DFT results

SrMgTiPt2 [I-4m2] by PBEsol → incompressibility 95 GPa
SrAgSn [P63/mmc] by PBEsol → incompressibility 43 GPa